First-principles data

compound	space group	system	functional	remark	result
Na2MgSi5O12 pyroxene	-	electrons	HSE06 + spin-orbit coupling	-	Seebeck coefficient at 600 K (doping 1e+18 per cm³) -476 μV/K; Seebeck coefficient at 600 K (doping 1e+19 per cm³) -281 μV/K; Seebeck coefficient at 600 K (doping 1e+20 per cm³) -111 μV/K
zinc cobalt selenide (ZnCoSe2)	P-4m2	-	rVV10	-	largest spin moment on one atom 1.930 μB
rubidium actinium bismuth sulfide (Rb3Ac2BiS6)	C2/m	S-site F, site 8j at 0.23 0.34 0.71	hybrid DFT (HSE06)	further charges may be stable	transition level above valence band (+1/-1) 2.54 eV; transition level below conduction band (+1/-1) 1.22 eV
Ca2 O3	P2/c	-	r2SCAN+rVV10	-	volume 13 Å³/atom
gold oxide (AuO)	P4_2/mmc	-	vdW-DF	-	lowest optical phonon at the zone centre (negative if imaginary) 95.67 cm⁻¹
beta-Zn2V2O7	-	-3% biaxial strain in the (001) plane	hybrid DFT (HSE06)	-	longest distance from Zn to its first shell of neighbours 2.406 Å
Ni2MnAl	I4/mmm	-	DFT (r2SCAN)	-	states at the Fermi level per eV per atom of its element (Ni 3d) 0.44; states at the Fermi level per eV per atom of its element (Mn 3d) 0.25; states at the Fermi level per eV per atom of its element (Al 3p) 0.31
Zn-Rh compound ZnRh3	I4/mmm	-	DFT (PBEsol)	-	energy of formation -0.2 eV/atom
Hg6S3Se2Te	P3m1	-	DFT (PBEsol)	-	energy of formation -0.2 eV/atom
bismuth nickel fluoride (BiNiF6)	P312	-	hybrid DFT (HSE06)	-	sizes of the largest moments within atomic spheres (Ni) 1.67 μB; sizes of the largest moments within atomic spheres (Bi) 0.14 μB
ordered BiTe0.5S2.5	Cmcm	-	r2SCAN + spin-orbit coupling	The undoped crystal's own electrons and holes change the coefficient by 10 μV/K or more up to 10¹⁹ per cm³ at 600 K and up to 10²⁰ at 900 K, and the second set's often at heavier doping and lower temperature too. Those values, of which some even have their sign reversed, hang on the gap, and on giving electrons and holes the same relaxation time. r2SCAN usually makes a gap too narrow. HSE06 gives these bands a gap of 0.59 eV	undoped Seebeck coefficient (300 K) -389 μV/K; undoped Seebeck coefficient (600 K) -245 μV/K; undoped Seebeck coefficient (900 K) -191 μV/K
cesium plutonium chloride (Cs3PuCl7)	Cm	-	r2SCAN+U	-	theoretical band gap 1.3 eV
BaAlSi2	Pnma	-	DFT (r2SCAN)	-	resistivity times mean free path along worst axis 157 ×10⁻¹⁶ Ω m²
Mg-Ag-Zn compound MgAg6Zn5	Immm	-	DFT (r2SCAN)	-	field gradient Vzz (Mg) 0.02 ×10²¹ V/m²
CaTiO3(010)/Ba3GeO(010) heterostructure	-	-	r2SCAN+rVV10 with HSE06 band edges	-	valence offset (film less substrate) -3.60 eV; conduction offset (film less substrate) -0.26 eV
amorphous B0.7Al0.3O1.5 on 4H-SiC	-	-	r2SCAN with hybrid band edges	a learned potential made the glass	hole barrier 3.414 eV